DFT results

MACE-MPA-0 (machine-learned potential) gives LaAgZn2 in R3m a softest optical mode frequency at q = 0 (negative if unstable) of 47.26 1/cm.